compound  symmetry  method  result
PtV₂Te₃  P3m1  r²SCAN+rVV10  volume of the conventional unit cell (6 atoms) 141.3 Å³; volume per atom 23.55 Å³
strontium metatantalate (SrTa₂O₆)  P4/mmm  PBEsol  volume of the conventional unit cell (9 atoms) 123.2 Å³
AgCuBi2O2Se2  P-4m2  PBEsol  unit cell volume (8 atoms) 141.8 Å³; volume per atom 17.73 Å³
Cu₂Ga₂SeS₃  I4/mmm  SevenNet-0 (machine-learned potential)  cell volume 272.9 Å³; number of atoms in the cell 16
zircon-type lutetium orthovanadate  -  PBEsol  unit-cell volume 304.7 Å³; number of atoms in the cell 24
wurtzite CdTe  P63mc  WC  volume of the conventional unit cell 135.6 Å³; number of formula units Z 2
Nb₈Ir  Fmmm  PBEsol  unit cell volume 611.5 Å³; number of formula units Z 4
LiZn₂GaO₄  I4̄2m  HSE06  unit cell volume 181.9 Å³; number of formula units Z 2